| Compound | Space group | Theory | Result |
|---|---|---|---|
| Ca2Ir5Ga4 | Fmmm | r²SCAN | mean Bader charge (Ca) 1.47 e; mean Bader charge (Ir) -0.98 e; mean Bader charge (Ga) 0.49 e |
| cementite (Fe3C) | Pnma | r²SCAN | mean Bader charge (Fe) 0.44 e; mean Bader charge (C) -1.33 e |
| K3P | P6_3/mmc | r2SCAN+rVV10 | mean Bader charge (K) 0.69 e; mean Bader charge (P) -2.08 e |
| Sc4AuSnN | Cmcm | r²SCAN | mean Bader charge (Sc) 1.59 e; mean Bader charge (Au) -2.34 e; mean Bader charge (Sn) -2.04 e; mean Bader charge (N) -1.97 e |
| Sr3Fe2WO9 | C2/m | r2SCAN+U | mean Bader charge (Sr) 1.63 e; mean Bader charge (Fe) 1.91 e; mean Bader charge (W) 3.18 e; mean Bader charge (O) -1.32 e |
| ScZrCu3 | C2/m | r²SCAN | mean Bader charge (Sc) 1.52 e; mean Bader charge (Zr) 1.36 e; mean Bader charge (Cu) -0.96 e |
| P | P2/m | r2SCAN+rVV10 | mean Bader charge (P) 0.00 e |
| Ba2PtGe | P2_1/m | r²SCAN | mean Bader charge (Ba) 1.18 e; mean Bader charge (Pt) -1.43 e; mean Bader charge (Ge) -0.93 e |
| BaAg5Ga7 | Imm2 | r²SCAN | mean Bader charge (Ba) 1.21 e; mean Bader charge (Ag) -0.25 e; mean Bader charge (Ga) 0.01 e |
| PbZr3O4F6 | Fm-3m | r²SCAN | mean Bader charge (Pb) 1.58 e; mean Bader charge (Zr) 2.78 e; mean Bader charge (O) -1.30 e; mean Bader charge (F) -0.79 e |
| Tl2MnGaO6 | P1 | r²SCAN | mean Bader charge (Tl) 1.60 e; mean Bader charge (Mn) 1.83 e; mean Bader charge (Ga) 2.00 e; mean Bader charge (O) -1.17 e |
| ZrMoGe | Pnma | r²SCAN | mean Bader charge (Zr) 1.42 e; mean Bader charge (Mo) -0.12 e; mean Bader charge (Ge) -1.31 e |
| Y3MgAl2 | P-3m1 | r²SCAN | mean Bader charge (Y) 1.27 e; mean Bader charge (Mg) 0.55 e; mean Bader charge (Al) -2.18 e |
| 2H-SnS2 | P-3m1 | r2SCAN+rVV10 | mean Bader charge (Sn) 1.69 e; mean Bader charge (S) -0.84 e |
| Ag5SiTe6 | C2/m | r2SCAN+rVV10 | mean Bader charge (Ag) 0.18 e; mean Bader charge (Si) 0.64 e; mean Bader charge (Te) -0.26 e |
| C11H9F2N3O | P-1 | r2SCAN+rVV10 | mean Bader charge (C) 0.41 e; mean Bader charge (H) 0.11 e; mean Bader charge (O) -1.19 e; mean Bader charge (N) -0.97 e; mean Bader charge (F) -0.69 e |
| Ba3TeSe2 | Immm | r2SCAN+rVV10 | mean Bader charge (Ba) 1.43 e; mean Bader charge (Te) -1.39 e; mean Bader charge (Se) -1.45 e |
| La2CoAu | R-3m | r²SCAN | mean Bader charge (La) 1.25 e; mean Bader charge (Co) -1.36 e; mean Bader charge (Au) -1.13 e |
| CaMg2In9 | P4/mmm | r²SCAN | mean Bader charge (Ca) 1.31 e; mean Bader charge (Mg) 1.46 e; mean Bader charge (In) -0.47 e |
| Hf3GeCN | P-3m1 | r²SCAN | mean Bader charge (Hf) 1.78 e; mean Bader charge (Ge) -1.19 e; mean Bader charge (C) -2.15 e; mean Bader charge (N) -2.00 e |
| CaLaPd2Al4 | Amm2 | r²SCAN | mean Bader charge (Ca) 1.37 e; mean Bader charge (La) 1.40 e; mean Bader charge (Pd) -3.08 e; mean Bader charge (Al) 0.85 e |
| Mg8PdSi2 | C2/m | r²SCAN | mean Bader charge (Mg) 1.42 e; mean Bader charge (Pd) -4.61 e; mean Bader charge (Si) -3.36 e |
| C12H21NO3S | P2_1 | r2SCAN+rVV10 | mean Bader charge (C) 0.15 e; mean Bader charge (H) 0.08 e; mean Bader charge (O) -1.28 e; mean Bader charge (N) -1.40 e; mean Bader charge (S) 1.74 e |
| Sr2MgZn | P4/mmm | r²SCAN | mean Bader charge (Sr) 1.18 e; mean Bader charge (Mg) -0.94 e; mean Bader charge (Zn) -1.41 e |
| CaMoF6 | C2/m | r2SCAN+U | mean Bader charge (Ca) 1.72 e; mean Bader charge (Mo) 2.67 e; mean Bader charge (F) -0.73 e |
| PtGa | P6_3/mmc | r²SCAN | mean Bader charge (Pt) -0.82 e; mean Bader charge (Ga) 0.82 e |
| HfPdZnAl | F-43m | r²SCAN | mean Bader charge (Hf) 1.54 e; mean Bader charge (Pd) -1.86 e; mean Bader charge (Zn) -0.72 e; mean Bader charge (Al) 1.04 e |
| Ca2IrCu | Amm2 | r²SCAN | mean Bader charge (Ca) 1.32 e; mean Bader charge (Ir) -1.85 e; mean Bader charge (Cu) -0.80 e |
| C8H4N2 | Pmn2_1 | r2SCAN+rVV10 | mean Bader charge (C) 0.26 e; mean Bader charge (H) 0.12 e; mean Bader charge (N) -1.27 e |
| NiInSn | F-43m | r²SCAN | mean Bader charge (Ni) -0.57 e; mean Bader charge (In) 0.42 e; mean Bader charge (Sn) 0.16 e |
| La4BiAs2 | Cmcm | r2SCAN+rVV10 | mean Bader charge (La) 1.36 e; mean Bader charge (Bi) -1.73 e; mean Bader charge (As) -1.86 e |
| Na2ZnSbH | P2_1/m | r²SCAN | mean Bader charge (Na) 0.83 e; mean Bader charge (Zn) 0.22 e; mean Bader charge (Sb) -1.31 e; mean Bader charge (H) -0.58 e |